Computed values

Within r2SCAN, KCu4S3 [P4/mmm] is found to have a real permittivity ε′ at 633 nm of 4.9 and an imaginary part of the relative permittivity at 633 nm of 1.0.
Within r2SCAN, BaNiIrCu [R3m] is found to have a real permittivity ε′ at 633 nm of 4.4 and an imaginary part of the relative permittivity at 633 nm of 22.
Au$_{2}$Na$_{6}$O [Fm$\bar{3}$m] was studied in r2SCAN, where its real permittivity ε′ at 633 nm equals -1.6 and its imaginary part of the relative permittivity at 633 nm equals 2.5.
AuCa$_{4}$ [Pm$\bar{3}$m] was studied in r2SCAN, where its real permittivity ε′ at 633 nm equals -9.1 and its imaginary part of the relative permittivity at 633 nm equals 7.3.
Within r2SCAN, Nb3Rh2Pt [P4/mmm] is found to have a real permittivity ε′ at 633 nm of -4.4 and an imaginary part of the relative permittivity at 633 nm of 36.
Within r2SCAN, Zn$_{3}$AgSr$_{4}$ [Pmm2] is found to have a real permittivity ε′ at 633 nm of -8.6 and an imaginary part of the relative permittivity at 633 nm of 7.1.
Within r2SCAN, SnCuMg$_{2}$ [P2$_{1}$/m] is found to have a real permittivity ε′ at 633 nm of -2.9 and an imaginary part of the relative permittivity at 633 nm of 26.
Within r2SCAN, AlAu$_{7}$ [Fm$\bar{3}$m] is found to have a real permittivity ε′ at 633 nm of -11 and an imaginary part of the relative permittivity at 633 nm of 8.1.
Within r2SCAN, ZrAgSn [P63mc] is found to have a real permittivity ε′ at 633 nm of 5.5 and an imaginary part of the relative permittivity at 633 nm of 17.
Within r2SCAN, Ni$_{2}$Y$_{5}$Si [I4/mcm] is found to have a real permittivity ε′ at 633 nm of -3.3 and an imaginary part of the relative permittivity at 633 nm of 18.
Within r2SCAN, Mo$_{6}$Nb$_{5}$Hf [Immm] is found to have a real permittivity ε′ at 633 nm of -3.0 and an imaginary part of the relative permittivity at 633 nm of 20.
Within r2SCAN, PdLaSi$_{2}$ [Cmcm] is found to have a real permittivity ε′ at 633 nm of -1.0 and an imaginary part of the relative permittivity at 633 nm of 16.
Au3AlSn [C2/m] was studied in r2SCAN, where its real permittivity ε′ at 633 nm equals -18 and its imaginary part of the relative permittivity at 633 nm equals 18.
Within r2SCAN, InIr$_{6}$Sc$_{5}$ [Immm] is found to have a real permittivity ε′ at 633 nm of -6.6 and an imaginary part of the relative permittivity at 633 nm of 15.
SnNb$_{5}$Ge$_{2}$ [I4/mcm] was studied in r2SCAN, where its real permittivity ε′ at 633 nm equals 1.2 and its imaginary part of the relative permittivity at 633 nm equals 20.
Within r2SCAN, SrAg9Zn3 [C2/m] is found to have a real permittivity ε′ at 633 nm of -19 and an imaginary part of the relative permittivity at 633 nm of 11.
Fe$_{3}$TaB$_{2}$ [P6/mmm] was studied in r2SCAN, where its real permittivity ε′ at 633 nm equals -0.09 and its imaginary part of the relative permittivity at 633 nm equals 19.
BiInPt$_{2}$ [P$\bar{6}$m2] was studied in r2SCAN, where its real permittivity ε′ at 633 nm equals -7.8 and its imaginary part of the relative permittivity at 633 nm equals 23.
Within r2SCAN, Pd2AuZn9 [P4/mmm] is found to have a real permittivity ε′ at 633 nm of -14 and an imaginary part of the relative permittivity at 633 nm of 14.
GeIrO4 [Cmmm] was studied in r2SCAN, where its real permittivity ε′ at 633 nm equals 4.1 and its imaginary part of the relative permittivity at 633 nm equals 0.37.
Within r2SCAN, Ti2PdAuAl2 [P-6m2] is found to have a real permittivity ε′ at 633 nm of -0.84 and an imaginary part of the relative permittivity at 633 nm of 21.
AuTeO$_{4}$ [Cmmm] was studied in r²SCAN+rVV10, where its real permittivity ε′ at 633 nm equals 4.2 and its imaginary part of the relative permittivity at 633 nm equals 5.3.
Within r²SCAN+rVV10, CdI2-type ZrTe$_{2}$ is found to have a real permittivity ε′ at 633 nm of -2.2 and an imaginary part of the relative permittivity at 633 nm of 8.7.
YMgHg2 [Fm-3m] was studied in r2SCAN, where its real permittivity ε′ at 633 nm equals -11 and its imaginary part of the relative permittivity at 633 nm equals 22.
Rh$_{4}$ScY$_{3}$ [P4/mmm] was studied in r2SCAN, where its real permittivity ε′ at 633 nm equals -4.6 and its imaginary part of the relative permittivity at 633 nm equals 9.4.
Within r²SCAN+U, CuPdO2 [Pmmm] is found to have a real permittivity ε′ at 633 nm of 5.8 and an imaginary part of the relative permittivity at 633 nm of 9.7.
Within r2SCAN, YGa2Sn [P4/mmm] is found to have a real permittivity ε′ at 633 nm of -15 and an imaginary part of the relative permittivity at 633 nm of 28.
PtPd$_{9}$Sc$_{2}$ [P4/mmm] was studied in r2SCAN, where its real permittivity ε′ at 633 nm equals 3.7 and its imaginary part of the relative permittivity at 633 nm equals 17.
ordered Mg$_{0.5}$Zn$_{1.5}$Pd [C2/m] was studied in r2SCAN, where its real permittivity ε′ at 633 nm equals -13 and its imaginary part of the relative permittivity at 633 nm equals 11.
Mn$_{3}$NbTa$_{2}$ [P4/mmm] was studied in r2SCAN, where its real permittivity ε′ at 633 nm equals 22 and its imaginary part of the relative permittivity at 633 nm equals 38.
Within r2SCAN, Tl$_{2}$Hg$_{2}$Ba [P4$_{2}$/mnm] is found to have a real permittivity ε′ at 633 nm of -7.9 and an imaginary part of the relative permittivity at 633 nm of 25.
Pd3SnSb2 [P21/m] was studied in r2SCAN, where its real permittivity ε′ at 633 nm equals -9.5 and its imaginary part of the relative permittivity at 633 nm equals 19.